{"compound": "Zn3Ni5", "space_group": "Cmmm, orthorhombic", "method": "r2SCAN", "total magnetization per formula unit [μ_B]": 1.09}
{"compound": "BiVZr", "space_group": "I4/mmm, tetragonal", "method": "r²SCAN+rVV10", "total magnetization per formula unit [μ_B]": 0.00}
{"compound": "TaHf2ScO8", "space_group": "Immm, orthorhombic", "method": "PBE0", "total magnetization per formula unit [μ_B]": 0.00}
{"compound": "Re5Ta4Hf", "space_group": "P4/mmm, tetragonal", "method": "r2SCAN", "total magnetization per formula unit [μ_B]": 0.00}
{"compound": "Mn2Ti Laves phase", "method": "PBEsol", "total magnetization per formula unit [μ_B]": 0.08}
{"compound": "MnCoIrSi", "space_group": "P42/mmc", "method": "r2SCAN", "total magnetization per formula unit [μ_B]": 5.0}
{"compound": "VZrHfTe6", "space_group": "Cm, monoclinic", "method": "rVV10", "remark": "another spin order may be lower", "total magnetization per formula unit [μ_B]": 1.61}
{"compound": "VNiSiO5", "space_group": "Cc, monoclinic", "method": "r²SCAN+U", "total magnetization per formula unit [μ_B]": 3.00}